First-principles data

La3Ti2N6 (No. 139) by r2SCAN → ΔEf -1.64 eV per atom
Cu2InSeS2 (Cc) by vdW-DF-cx (remark: doubtful: it includes the strain energy of another functional's geometry) → ΔEf -0.38 eV per atom
Sc3P2 (Pnma), no spin by r2SCAN → ΔEf -1.40 eV per atom
GeZr2O6 (No. 8) by PBEsol → ΔEf -2.76 eV per atom
Nb5C4N (No. 160) by r2SCAN → ΔEf -0.74 eV per atom
V3Al (No. 194) by LDA (remark: doubtful: it includes the strain energy of another functional's geometry) → ΔEf -0.03 eV per atom
Y5Sb3F (No. 193) by r2SCAN → ΔEf -1.53 eV per atom
pyrite-type PdSb2 by r2SCAN → ΔEf -0.34 eV per atom
Tl2In3I5 (No. 12) by r2SCAN+rVV10 → ΔEf -0.56 eV per atom
AuSn3Sb (No. 14) by r2SCAN → ΔEf 0.04 eV per atom
KAgBr2 (No. 129) by MACE-MPA-0+D3(BJ) (machine-learned potential) → ΔEf -1.20 eV per atom
Sc2CrH6 (Fm-3m) by r2SCAN → ΔEf -0.52 eV per atom